Sr2MnZrO6 (space group Fm-3m) / DFT (r2SCAN) / unit cell volume (Z = 4): 495.6 Å³ / volume per atom: 12.39 Å³
W2Fe3Si (space group P63/mmc) / DFT (r2SCAN) / unit cell volume: 151.7 Å³ / number of formula units Z: 2 / volume per atom: 12.64 Å³
InI (space group Cmcm) / HSE06+D3 / unit cell volume: 277.5 Å³ / number of formula units Z: 4
Cu4NdP2 (space group R-3m, #166) / DFT (r2SCAN) / unit cell volume (hexagonal axes): 311.8 Å³ / number of atoms in the cell: 21
SnBe$_{3}$S$_{3}$Se (space group Pmm2) / DFT (LDA) / unit cell volume: 141.8 Å³ / number of formula units Z: 1 / volume per atom: 17.72 Å³
MoReS4 (space group P-6m2) / r2SCAN+rVV10 / unit cell volume: 108.5 Å³ / number of formula units Z: 1
MgZnO$_{2}$ (space group R$\bar{3}$m) / DFT (PBEsol) / unit cell volume (hexagonal axes): 114.4 Å³ / number of atoms in the cell: 12 / volume per atom: 9.532 Å³
In3B2As2Sb3 (space group Cm) / PET-OMAD-S (machine-learned potential) / unit cell volume: 488.1 Å³ / number of formula units Z: 2
Hg$_{2}$SeS (space group C2/m) / r2SCANh+SOC / unit cell volume: 399.9 Å³ / number of atoms in the cell: 16
CdTa$_{2}$Mo (space group P4/mmm) / DFT (PBEsol) / unit cell volume: 70.16 Å³ / number of formula units Z: 1
Cs2PbSnI6 (space group P4/mmm) / DFT (PBE) / unit cell volume: 513.9 Å³ / number of formula units Z: 1
Ti$_{3}$SnO$_{8}$ (space group Cmmm) / r2SCAN+U / unit cell volume: 260.6 Å³ / number of formula units Z: 2
Mg$_{4}$NiSiH$_{4}$ (space group Amm2) / DFT (r2SCAN) / unit cell volume: 265.6 Å³ / number of atoms in the cell: 20
TaMo$_{4}$ (space group I4/mmm) / DFT (r2SCAN) / unit cell volume (10 atoms): 160.7 Å³
La$_{3}$InTe$_{2}$ (space group Immm) / r2SCAN+rVV10 / unit cell volume (Z = 2): 412.2 Å³
BaHgSbP (space group P4/nmm) / r2SCAN+rVV10 / unit cell volume: 225.1 Å³ / number of atoms in the cell: 8
InGaAsSb (space group R3m) / PW91 / unit cell volume (hexagonal axes, 12 atoms): 362.4 Å³ / volume per atom: 30.20 Å³
MoMn$_{3}$B$_{4}$ (space group Pmn2$_{1}$) / DFT (r2SCAN) / unit cell volume: 145.4 Å³ / number of atoms in the cell: 16
TiAl6 (space group C2/m) / DFT (PBEsol) / unit cell volume (14 atoms): 227.3 Å³
Hg$_{3}$S$_{2}$Se (space group P31m) / PET-OMat-S (machine-learned potential) / unit cell volume (12 atoms): 339.1 Å³
antiperovskite Fe$_{3}$RhN / DFT (PBE) / unit cell volume (5 atoms): 56.67 Å³ / volume per atom: 11.33 Å³
AcInSe2 (space group P21/m) / MACE-MPA-0+D3(BJ) (machine-learned potential) / unit cell volume: 222.2 Å³ / number of atoms in the cell: 8
ZrTiPt$_{10}$ (space group C2/m) / DFT (r2SCAN) / unit cell volume (24 atoms): 375.1 Å³
ScAl (space group R$\bar{3}$m) / DFT (r2SCAN) / unit cell volume (hexagonal axes, Z = 30): 1175 Å³